LuAuSe2 (R-3m) / r2SCAN+rVV10 / unit cell volume (hexagonal axes) 336.4 Å³ / number of atoms in the cell 12
B2Ta2W (P4/mbm) / DFT (r2SCAN) / unit cell volume 121.6 Å³ / number of atoms in the cell 10
FeTcV2 (Fm-3m) / DFT (r2SCAN) / volume of the unit cell (Z = 4) 209.1 Å³ / volume per atom 13.07 Å³
Cl2Po (Fm-3m) / MS1 / cell volume 347.4 Å³ / number of atoms in the cell 12
MoRe2Se4 (P-1) / r2SCAN+rVV10 / volume of the conventional unit cell 295.5 Å³ / number of atoms in the cell 14
CoGeSn (F-43m) / DFT (r2SCAN) / unit cell volume 204.4 Å³ / number of formula units Z 4
CGe3Si4 (P-43m) / DFT-PBE / unit cell volume (8 atoms) 148.8 Å³
Ca3In2Rh2 (Pbcm) / DFT (r2SCAN) / volume of the unit cell (Z = 4) 684.3 Å³ / volume per atom 24.44 Å³
BiLaS (P4/nmm) / PET-OMat-S (machine-learned potential) / unit-cell volume 169.0 Å³ / number of formula units Z 2
Ag2SnSe3 (Imm2) / MS-B86bl / unit-cell volume 338.5 Å³ / number of atoms in the cell 12
Cs2NiO2 (R-3m) / DFT (r2SCAN) / unit cell volume (hexagonal axes, 15 atoms) 481.6 Å³
LiMgRbS2 (I-4m2) / DFT (r2SCAN) / volume of the conventional unit cell (10 atoms) 233.6 Å³
MgHg2CdTe4 (I-42m) / r2SCAN+rVV10 / unit cell volume 549.4 Å³ / number of atoms in the cell 16 / volume per atom 34.34 Å³
rock-salt PbSe / DFT-PBE / unit-cell volume 240.2 Å³ / number of atoms in the cell 8
AsTe (Fm-3m) / r2SCAN+rVV10 / cell volume (Z = 4) 202.8 Å³ / volume per atom 25.35 Å³
BaCu2O2 (I41/amd) / MACE-MPA-0 (machine-learned potential) / unit-cell volume (Z = 4) 337.6 Å³